First-principles data

At the r²SCAN shifted to the HSE06 gap level, KO<sub>4</sub>RbRh<sub>2</sub> [P-6m2] shows a refractive index at 589 nm (across c) of 2.55 and a refractive index at 589 nm (along c) of 2.13.

According to r²SCAN+DMFT at 600 K with a fixed double counting, Mn2VGe [Fm-3m] (double counting: fixed, bands: r2scan, kelvin: 600) has a magnetic ions' share of the states at the poorer edge of the gap by DMFT, taken as 0 if there is no gap or a wide band sets it of 0.00 %.